First-principles data

Sr3Hf2VO9 (C2/m) / r²SCAN+U / pressure coefficient of the band gap dE_g/dP: -8.6 meV/GPa / calculated V(dE_g/dV): 1.47 eV / calculated V(∂Eg^dir/∂V): 1.46 eV / d(log moment)/d(log volume): 0.50 / bulk modulus under hydrostatic loading: 172 GPa
Ga4AgPt3Ca2 (P-4m2) / r2SCAN / principal EFG component Vzz at the Ca site: 1.42 ×10²¹ V/m² / EFG asymmetry (Ca): 0.30 / Ca NQCC (absolute value): 1.40 MHz / maximum calcium nuclear quadrupole resonance (NQR) frequency: 0.297 MHz / principal EFG component Vzz at the Ag site: 8.24 ×10²¹ V/m² / EFG asymmetry (Ag): 0.00
ordered Hf0.5Zr0.5Ga (I4_1md) / r2SCAN / L* value: 71 / CIELAB red-green coordinate a*: 3 / b* coordinate in CIELAB colour space: 0.00 / chroma in the CIE L*a*b* colour space: 3
AgPt2Ti2 (P4/mbm) / r2SCAN / principal EFG component Vzz at the Ti site: 4.24 ×10²¹ V/m² / EFG asymmetry (Ti): 0.85 / Ti NQCC (absolute value): 25.3 MHz / maximum titanium nuclear quadrupole resonance (NQR) frequency: 5.01 MHz / principal EFG component Vzz at the Ag site: 10.2 ×10²¹ V/m² / EFG asymmetry (Ag): 0.00
zinc(II) chloride (ZnCl2) (P4_2/nmc), electron carriers / HSE06 + SOC / thermoelectric power (TEP) at 600 K with doping of 1e+18 per cubic centimetre: -459 μV/K / thermoelectric power (TEP) at 600 K with doping of 1e+19 per cubic centimetre: -265 μV/K / thermoelectric power (TEP) at 600 K with doping of 1e+20 per cubic centimetre: -101 μV/K
CrCo3Ga8 (P4/mmm) / r2SCAN / cell volume per atom: 15 Å^3/atom
BaGd2PdO5 (P4/mbm), (101) surface, 6.5 Å film / HSE06 (remark: doubtful: it includes the strain energy of another functional's geometry) / surface energy: 1.2 J m⁻²
NiEuSrO2Br2 (I4mm) / r²SCAN+U / principal EFG component Vzz at the O site: 5.97 ×10²¹ V/m² / EFG asymmetry (O): 0.25 / O NQCC (absolute value): 3.70 MHz / maximum oxygen nuclear quadrupole resonance (NQR) frequency: 1.10 MHz
SrCaSn6 (R-3m), (10-11) surface, 11.5 Å film / PBEsol / calculated E_gap: 0.0 eV
TiNiTeO6 (P4_2nm) / HSE06 / ΔEf: -1.8 eV per atom
CrFe2K2Se4 (C2/m) / r2SCAN / dNN(Fe–Se): 2.45 Å / dNN(Cr–Se): 2.60 Å / dNN(K–Se): 3.25 Å
RhAgTl2F6 (Fm-3m) / r2SCAN / electron density-of-states effective mass: 1.3 m_e / Nc at 300 K: 3.7e+19 per cm³ / energy difference between the first and second conduction bands: 1.37 eV / mh: 9.2 m_e / hole DOS effective mass: 13 m_e / VB effective density of states at 300 K: 1.2e+21 per cm³
YScO2Se (P21/m) / r2SCAN / dNN(Sc–O): 2.04 Å / dNN(Y–O): 2.23 Å / dNN(Sc–Se): 2.73 Å
Ga3IrBa (Imma) / r2SCAN / dNN(Ir–Ga): 2.46 Å / dNN(Ba–Ga): 3.39 Å
octalithium plumbate (Li8PbO6) (R-3), (2-1-13) surface, Li termination above Li, Li and 2 O, from the bulk band edges / r2SCAN / surface electron affinity χ: 1.9 eV
PtCdCu2O4 (Cmmm) / r²SCAN+U / ΔEf: -0.9 eV per atom